| crystal | space group | case | method | remark | result |
|---|---|---|---|---|---|
| AsLiMg | F-43m | - | the Wannier-Mott model (on r2SCAN's masses and permittivity) | by the Wannier-Mott model | theoretical binding energy of the exciton that the optical gap counts 0.03 eV |
| Fe7O8 | P-1 | - | r2SCAN+U | - | hole mass (at 10° from b) 3.3 m_e; hole mass (at 10° from [10−1]) 12 m_e |
| AgNb₆Pt | Pm-3 | Cu replacing Pt (Cu_Pt), 1 in 4 | WC | doubtful: it includes the strain energy of another functional's geometry | substitution energy 2.14 eV |
| Li₇Mg | Fm-3m | - | r2SCAN | - | states at the Fermi level 0.50 per eV per atom |
| La3Ga5HfO14 | P321 | - | r2SCAN | - | field gradient Vzz (La) -8.70 ×10²¹ V/m²; field gradient's asymmetry (La) 0.55; quadrupole coupling size (La) 43.3 MHz; highest NQR line (La) 9.00 MHz; field gradient Vzz (Hf) -14.2 ×10²¹ V/m²; field gradient's asymmetry (Hf) 0.00 |
| Sr3CaPtO6 | R-3c | at 600 K | r2SCAN | - | frequency below which heat is carried in 100 nm grains (50%) 79 cm-1; frequency below which heat is carried in 100 nm grains (90%) 199 cm-1 |
| Zr3Se2 | I4/mmm | - | r2SCAN+rVV10 | - | formation energy -1.24 eV per atom |
| Ag₄Sn₄Y₃(001) surface | Immm | top layer YSn₂, then Y | r2SCAN | - | work function 4.53 eV |
| Ac₄LiO₈Rh | Cmmm | - | r2SCAN | - | energy above hull 13 meV/atom; cohesive energy 6.10 eV/atom; density 8.43 g/cm³; formation energy with spin-orbit coupling -2.966 eV/atom |
| GeO₄Ti | I-4m2 | free holes | r2SCAN + spin-orbit coupling | - | Seebeck coefficient at 300 K (doping 1e+18 per cm³) 656 μV/K; Seebeck coefficient at 300 K (doping 1e+19 per cm³) 458 μV/K; Seebeck coefficient at 300 K (doping 1e+20 per cm³) 268 μV/K; Seebeck coefficient at 300 K (doping 1e+21 per cm³) 124 μV/K |
| AsLa₂Ni₈ | Amm2 | - | r2SCAN | - | formation energy -0.38 eV per atom |
| V2Ru3Ir3 | Pm | neutral Ir vacancy (site 2 of 3), 32-atom cell | BLYP | - | density of states within about 0.4 eV of the Fermi level 0.976 states/eV per atom |